Calculated properties

crystal	symmetry	method	unit-cell volume (Z = 1) [Å³]
Cd2PCl	P-4m2	r²SCAN+rVV10	107.0